DFT results

| crystal | space group | case | method | remark | formation energy from the elements [eV/atom] |
|---|---|---|---|---|---|
| SnHgRb2Te4 | I-42m, no. 121 | - | PBE | - | -0.6 |
| Mo3Ta | P4/mmm, no. 123 | - | PBE | doubtful: it includes the strain energy of another functional's geometry | -0.1 |
| Rh2NbMg | Fm-3m, no. 225 | - | r²SCAN | - | -0.5 |
| Zr3LiP4 | Cmmm, no. 65 | - | PBEsol | - | -1.2 |
| BeBaLi2As2 | C2/m, no. 12 | - | r²SCAN | - | -0.8 |
| Al3InO6 | R3, no. 146 | - | MACE-MPA-0 (machine-learned potential) | - | -2.8 |
| LaScS3 | Pnma | - | PBE | - | -2.1 |
| PbTiSrBaO6 | Pmm2, no. 25 | - | revPBE | doubtful: it includes the strain energy of another functional's geometry | -2.2 |
| PdLaGe | P63/mmc, no. 194 | - | PBE | - | -0.9 |
| Mg(OH)2·H2O | P21 | - | r2SCAN+D3 | - | -1.6 |
| ZrNbB2 | Amm2 | - | PBE | - | -0.7 |
| Sb2BrClF4 | Pm, no. 6 | - | r²SCAN | - | -1.9 |
| EuPbSe2 | P4/mmm, no. 123 | - | r²SCAN | - | -1.5 |
| LaOsAs | P4/nmm | no spin | PBE | - | -0.6 |
| Cd2Ag4Sr | P42/mnm, no. 136 | - | r²SCAN | - | -0.2 |
| GaCoLi2O4 | P63mc, no. 186 | - | r2SCAN+U | - | -1.9 |